Calculated properties

In8Cu16PbB7Se31Cl (P1) was studied in r2SCANh, where its unit-cell volume equals 1352 Å³, its number of formula units Z equals 1 and its volume per atom equals 21.13 Å³.

Ga4In2AuAgLa2 (C2) was studied in r2SCAN+SOC, where its unit cell volume equals 442.6 Å³ and its number of atoms in the cell equals 20.